Simulation summary

According to r2SCAN, Ag2CuSb in P4/mmm has an Ag-4d N(E$_{F}$) per eV per Ag atom of 0.050, a Cu-3d N(E$_{F}$) per eV per Cu atom of 0.098, a Sb-5s N(E$_{F}$) per eV per Sb atom of 0.033 and a Sb-5p N(E$_{F}$) per eV per Sb atom of 0.54. At the r2SCAN level, Sr2Ag4InSn3 in P-4m2 shows a Sr-4d N(E$_{F}$) per eV per Sr atom of 0.42, an Ag-4d N(E$_{F}$) per eV per Ag atom of 0.078, an In-5s N(E$_{F}$) per eV per In atom of 0.093, an In-5p N(E$_{F}$) per eV per In atom of 0.48, a Sn-5s N(E$_{F}$) per eV per Sn atom of 0.039 and a Sn-5p N(E$_{F}$) per eV per Sn atom of 0.65. According to r2SCAN, intermetallic AgAu$_{2}$In$_{2}$ in P4/mbm has an Ag-4d N(E$_{F}$) per eV per Ag atom of 0.032, an Au-5d N(E$_{F}$) per eV per Au atom of 0.086, an In-5s N(E$_{F}$) per eV per In atom of 0.20 and an In-5p N(E$_{F}$) per eV per In atom of 0.25. According to r2SCAN, Ti5Ru4Pd in P4/mmm has a Ti-3d N(E$_{F}$) per eV per Ti atom of 0.91, a Ru-4d N(E$_{F}$) per eV per Ru atom of 0.25 and a Pd-4d N(E$_{F}$) per eV per Pd atom of 0.67. At the r2SCAN level, intermetallic Pd$_{9}$CuGa$_{2}$ in P4/mmm shows a Pd-4d N(E$_{F}$) per eV per Pd atom of 1.00, a Cu-3d N(E$_{F}$) per eV per Cu atom of 0.36, a Ga-4s N(E$_{F}$) per eV per Ga atom of 0.21 and a Ga-4p N(E$_{F}$) per eV per Ga atom of 0.19. At the r2SCAN level, Mg4Pd4Si3 in C2/c shows a Pd-4d N(E$_{F}$) per eV per Pd atom of 0.13 and a Si-3p N(E$_{F}$) per eV per Si atom of 0.33. According to r2SCAN, intermetallic Zr$_{3}$Co$_{2}$NiAl$_{3}$ in P$\bar{6}$2m has a Zr-4d N(E$_{F}$) per eV per Zr atom of 0.58, a Co-3d N(E$_{F}$) per eV per Co atom of 0.53, a Ni-3d N(E$_{F}$) per eV per Ni atom of 0.38 and an Al-3p N(E$_{F}$) per eV per Al atom of 0.35. According to r2SCAN, La3PtCu in C2/m has a La-5d N(E$_{F}$) per eV per La atom of 1.01, a La-4f N(E$_{F}$) per eV per La atom of 0.099, a Pt-5d N(E$_{F}$) per eV per Pt atom of 0.15 and a Cu-3d N(E$_{F}$) per eV per Cu atom of 0.068. According to r2SCAN, intermetallic LaIrPt in P$\bar{6}$m2 has a La-5d N(E$_{F}$) per eV per La atom of 0.024, a La-4f N(E$_{F}$) per eV per La atom of 0.013, an Ir-5d N(E$_{F}$) per eV per Ir atom of 0.45 and a Pt-5d N(E$_{F}$) per eV per Pt atom of 0.22. According to r2SCAN+rVV10, intermetallic Sr$_{2}$Pt$_{2}$Bi$_{3}$ in C2/m has a Sr-4d N(E$_{F}$) per eV per Sr atom of 0.52, a Pt-5d N(E$_{F}$) per eV per Pt atom of 0.33, a Bi-6s N(E$_{F}$) per eV per Bi atom of 0.049 and a Bi-6p N(E$_{F}$) per eV per Bi atom of 0.51. According to r2SCAN, SrCoRuAs2 in I-4m2 has a Sr-4d N(E$_{F}$) per eV per Sr atom of 0.39, a Co-3d N(E$_{F}$) per eV per Co atom of 0.51, a Ru-4d N(E$_{F}$) per eV per Ru atom of 0.44, an As-4s N(E$_{F}$) per eV per As atom of 0.016 and an As-4p N(E$_{F}$) per eV per As atom of 0.20. According to r2SCAN+U, V$_{3}$O$_{5}$F in P2$_{1}$ has a V-3d N(E$_{F}$) per eV per V atom of 0.078, an O-2p N(E$_{F}$) per eV per O atom of 0.009 and a F-2p N(E$_{F}$) per eV per F atom of 0.003. According to r2SCAN, intermetallic Ti$_{2}$Mn$_{4}$Ga$_{3}$ in C2/m has a Ti-3d N(E$_{F}$) per eV per Ti atom of 0.28, a Mn-3d N(E$_{F}$) per eV per Mn atom of 0.23, a Ga-4s N(E$_{F}$) per eV per Ga atom of 0.017 and a Ga-4p N(E$_{F}$) per eV per Ga atom of 0.13. According to r2SCAN, Ni$_{8}$SbAs$_{2}$ in C2/m has a Ni-3d N(E$_{F}$) per eV per Ni atom of 0.47, a Sb-5s N(E$_{F}$) per eV per Sb atom of 0.043, a Sb-5p N(E$_{F}$) per eV per Sb atom of 0.27, an As-4s N(E$_{F}$) per eV per As atom of 0.031 and an As-4p N(E$_{F}$) per eV per As atom of 0.20. According to r2SCAN, Ca$_{5}$Ge$_{2}$Si in I4/mcm has a Ca-3d N(E$_{F}$) per eV per Ca atom of 0.14, a Ge-4s N(E$_{F}$) per eV per Ge atom of 0.001, a Ge-4p N(E$_{F}$) per eV per Ge atom of 0.34 and a Si-3p N(E$_{F}$) per eV per Si atom of 0.24. According to r2SCAN+rVV10, the sodium thallium protactinium sulfide NaTl$_{3}$Pa$_{2}$S$_{6}$ in C2/m has a Tl-6s N(E$_{F}$) per eV per Tl atom of 0.005, a Tl-6p N(E$_{F}$) per eV per Tl atom of 0.089, a Pa-6d N(E$_{F}$) per eV per Pa atom of 0.31, a Pa-5f N(E$_{F}$) per eV per Pa atom of 1.61 and a S-3p N(E$_{F}$) per eV per S atom of 0.028.